Calculated properties

ScSi4V (F222) by MACE-MPA-0 (machine-learned potential) => unit cell volume (24 atoms) 341.7 Å³
ordered HfGe0.5Si0.5O4 (C2/m) by DFT (PBE) => unit cell volume (24 atoms) 259.1 Å³
C6NaNb9S6 (P-31m) by r2SCAN meta-GGA => unit cell volume (Z = 1) 341.4 Å³
C34H28CoN4O10 (P-1) by r2SCAN+rVV10 => unit cell volume (Z = 1) 717.6 Å³
Mg2NiZn3 (R-3m) by TM => unit cell volume (hexagonal axes) 264.8 Å³, number of atoms in the cell 18, volume per atom 14.71 Å³
Cl3PbRb (R-3c) by r2SCAN+SOC => unit cell volume (hexagonal axes) 1026 Å³, number of formula units Z 6
ZrSiO4 (I41md) by DFT (PBEsol) => unit cell volume 247.1 Å³, number of atoms in the cell 24
LaLuO6Y2 (P3m1) by MACE-MPA-0 (machine-learned potential) => unit cell volume 142.2 Å³, number of atoms in the cell 10
AuCu2In3 (P-3m1) by PET-OMat-S (machine-learned potential) => unit cell volume (12 atoms) 248.1 Å³
MgBe2Cl6 (I-42d) by HSE06 hybrid DFT => unit cell volume (Z = 4) 895.3 Å³
BrHHg (P1) by r2SCAN+D3(BJ) (remark: doubtful) => unit cell volume (6 atoms) 153.9 Å³
InGa6As7 (R3m) by PET-OMAD-S (machine-learned potential) => unit cell volume (hexagonal axes) 986.8 Å³, number of formula units Z 3, volume per atom 23.50 Å³
Hf2GeO2 (P-1) by r2SCAN meta-GGA => unit cell volume (80 atoms) 1146 Å³, volume per atom 14.33 Å³
CdGeIn2P4 (Pmn21) by r2SCAN+rVV10 => unit cell volume (16 atoms) 381.4 Å³, volume per atom 23.84 Å³
CuFeO3 (R-3) by r2SCAN+U+rVV10 => unit cell volume (hexagonal axes, Z = 6) 291.0 Å³
LuBiTe (P4/nmm) by rev-vdW-DF2 => unit cell volume 171.6 Å³, number of formula units Z 2, volume per atom 28.60 Å³
As2Te3 (C2/m) by DFT-LDA => unit cell volume (20 atoms) 536.1 Å³
Al2GaInSeTe3 (Immm) by SevenNet-l3i5 (machine-learned potential) => unit cell volume 411.2 Å³, number of formula units Z 2
CaO (Pm-3m) by revTPSS => unit cell volume (Z = 1) 24.96 Å³, volume per atom 12.48 Å³
BiO4Pa (P4/nmm) by r2SCAN meta-GGA => unit cell volume 166.6 Å³, number of atoms in the cell 12
W2NbS3Se3 (Cm) by GFN1-xTB (tight binding) => unit cell volume (18 atoms) 309.7 Å³
ScYAlN3 (P3m1) by DFT (PBEsol) => unit cell volume (Z = 1) 67.32 Å³
Na2Pb2S3 (C2/m) by r2SCAN+rVV10 => unit cell volume (14 atoms) 391.3 Å³
AgCuIn4 (P4/mmm) by HSEsol => unit cell volume 130.3 Å³, number of atoms in the cell 6, volume per atom 21.72 Å³
orthorhombic YFeO3 (Pnma) by r2SCAN meta-GGA => unit cell volume 224.2 Å³, number of atoms in the cell 20
rock salt NV (Fm-3m) by DFT (PBEsol) => unit cell volume 67.58 Å³, number of atoms in the cell 8, volume per atom 8.447 Å³
CaTiIrAl (F-43m) by HSE06 hybrid DFT => unit cell volume (Z = 4) 266.4 Å³, volume per atom 16.65 Å³
SiSr2 (P-62m) by DFT (PBE) => unit cell volume 302.2 Å³, number of formula units Z 3
C8H5Cl2NO2S4 (P-1) by r2SCAN+rVV10 => unit cell volume (44 atoms) 610.3 Å³
AsCdInTe (R3m) by HSE06 hybrid DFT => unit cell volume (hexagonal axes, 12 atoms) 378.5 Å³
Cd3K2O4 (C2/c) by r2SCAN meta-GGA => unit cell volume (36 atoms) 621.4 Å³
KCuO (Ibca) by HSE06 hybrid DFT => unit cell volume (Z = 16) 954.2 Å³